According to DFT (PBEsol), Sn$_{3}$PbSe$_{4}$ (Pm$\bar{3}$m) has a unit cell volume (8 atoms) of 213.2 Å³ and a volume per atom of 26.64 Å³.
At the r2SCAN+rVV10 level, C$_{7}$H$_{4}$NO$_{4}$Rh (P2$_{1}$/c) shows a unit cell volume of 768.4 Å³ and a number of atoms in the cell of 68.
According to r2SCAN meta-GGA, CuGa (P6/mmm) has a unit cell volume (6 atoms) of 90.18 Å³.
According to DFT (PBEsol), Ti$_{2}$NiB$_{2}$ (P4/mbm) has a unit cell volume (Z = 2) of 101.7 Å³ and a volume per atom of 10.17 Å³.
At the HSE06 hybrid DFT level, V$_{2}$NbGe$_{2}$ (P4/mbm) shows a unit cell volume (Z = 2) of 146.7 Å³.
At the r2SCAN+rVV10 level, CsNa$_{2}$PuI$_{6}$ (R3) shows a unit cell volume (hexagonal axes, 30 atoms) of 1290 Å³.
According to rev-vdW-DF2, Y4SiGeS2 (I-4m2) has a unit cell volume of 368.2 Å³ and a number of formula units Z of 2.
According to DFT (PBEsol), InSnF$_{6}$ (R$\bar{3}$) has a unit cell volume (hexagonal axes, Z = 3) of 436.6 Å³ and a volume per atom of 18.19 Å³.
At the HSE06 hybrid DFT level, TiMnAlGa (I4/mmm) (remark: doubtful) shows a unit cell volume (Z = 4) of 251.7 Å³.
At the r2SCAN meta-GGA level, Hf$_{9}$Ta$_{7}$N$_{24}$ (R3) shows a unit cell volume (hexagonal axes) of 1465 Å³ and a number of formula units Z of 3.
At the r2SCAN meta-GGA level, Hf$_{3}$PbO$_{8}$ (Immm) shows a unit cell volume (Z = 2) of 310.3 Å³ and a volume per atom of 12.93 Å³.
According to r2SCAN meta-GGA, SrPdO$_{3}$ (Pnma) has a unit cell volume of 249.4 Å³ and a number of atoms in the cell of 20.
According to PET-MAD-S 1.6 (machine-learned potential), Sr$_{3}$LaAg$_{2}$Zn$_{2}$ (Cm) has a unit cell volume of 480.2 Å³ and a number of formula units Z of 2.
According to MACE-MPA-0 (machine-learned potential), Cd$_{6}$TeSe$_{5}$ (P1) has a unit cell volume (Z = 1) of 330.2 Å³.
According to PET-OMat-S (machine-learned potential), MnFe$_{3}$Co (I4mm) has a unit cell volume (Z = 2) of 114.2 Å³.
At the MS2 level, rocksalt ytterbium(II) selenide shows a unit cell volume of 191.0 Å³ and a number of atoms in the cell of 8.
At the GFN1-xTB (tight binding) level, SnGe (Imm2) shows a unit cell volume of 568.1 Å³ and a number of formula units Z of 10.
According to MACE-MPA-0 (machine-learned potential), Zr$_{3}$N (P$\bar{3}$1c) has a unit cell volume (Z = 4) of 292.5 Å³.
According to optPBE-vdW, Ca3SiO (Imma) has a unit cell volume of 421.3 Å³, a number of formula units Z of 4 and a volume per atom of 21.06 Å³.
According to r2SCAN meta-GGA, Rb$_{2}$CrF$_{8}$ (C2/m) has a unit cell volume of 425.5 Å³, a number of formula units Z of 2 and a volume per atom of 19.34 Å³.
At the r2SCAN+U level, Mg$_{4}$Mo$_{2}$O$_{9}$ (C2/c) shows a unit cell volume of 639.0 Å³ and a number of formula units Z of 4.
At the r2SCAN meta-GGA level, Li$_{3}$IrO$_{3}$ (Immm) shows a unit cell volume of 136.5 Å³ and a number of formula units Z of 2.
At the r2SCAN meta-GGA level, La$_{9}$InSn$_{2}$ (P4/mmm) shows a unit cell volume (12 atoms) of 388.8 Å³ and a volume per atom of 32.40 Å³.
At the PBE+D3(BJ) level, moissanite-6H (carborundum) shows a unit cell volume (Z = 6) of 124.1 Å³.